Crystal  Space group  System  Method  Remark  Surface energy [J/m²]
Pb4GeTeS4  R3m  (10-17) surface  r²SCAN+rVV10  -  0.38
YCo2Si (001)  Cmcm  terminated by YCo2Si over YCo2Si  DFT-r2SCAN  -  1.98
Sc4AsSe3 (20-23)  P6_3/mmc  -  DFT-r2SCAN  -  0.97
IrPd2Sb2Te (013)  Pnma  -  DFT-r2SCAN  -  0.70
Sr12Ga14O33 (110)  I-4  -  DFT-r2SCAN  may be polar  0.99
tetragonal Rb2KScF6 (112)  -  -  DFT-r2SCAN  -  0.38
SrAu2SnS4 (010)  I222  11.4 Å slab  DFT-PBEsol  -  0.34
NaP15 (001)  P-1  terminated by P over 2 P, 2 P, P and P  r²SCAN+rVV10  -  0.18
Au3Ag  P-6m2  (11-20) surface, 8.6 Å film  DFT-PBEsol  -  1.17
Fe3RhGe4 (11-23)  R3  -  DFT-r2SCAN  -  1.14
TiAgZnIn (110)  P4mm  8.4 Å slab  HSEsol  doubtful: it includes the strain energy of another functional's geometry  1.38
Zr5AlSn2  I4/mcm  (101) surface, ending in Zr over Sn  DFT-r2SCAN  -  1.66
Ti5V3C2N2 (010)  Cm  3.4 Å slab  DFT-r2SCAN  doubtful: the cells may be in different spin or electronic states, so their differences needn't come from the stated change  2.56
sulvanite-type Cu3VTe4 (110)  -  terminated by a half layer of Cu2Te2 over CuVTe2  r²SCAN+rVV10  -  0.74
ZrCuSiAs (102)  P4/nmm  terminated by CuSi over Zr  DFT-r2SCAN  -  1.35
Pt3CuAg2 (10-11)  P-3m1  terminated by a half layer of Pt over Ag, Pt and Cu  DFT-r2SCAN  -  1.52
TlLaMo2O8 (123)  I-4  -  DFT-r2SCAN  perhaps lowered by a distortion  0.43
B2 HfCo (211)  -  -  DFT-r2SCAN  -  2.46
Pd3Al4Ge (10-17)  R3m  -  DFT-r2SCAN  -  1.31
Sr5Al2Sb6 (010)  Pbam  -  r²SCAN+rVV10  -  0.74
NaCrSe2 (11-20)  R3m  3.7 Å slab  rMS-RPBEl  doubtful: it includes the strain energy of another functional's geometry  0.37
Lu3BiMo2O12  P2  (100) surface  r²SCAN+U  -  0.87
ZrGe2O6  P-31m  (11-20) surface  DFT-r2SCAN  -  1.41
Ba2CaS3 (100)  Immm  8.6 Å slab  DFT-PBEsol  -  0.73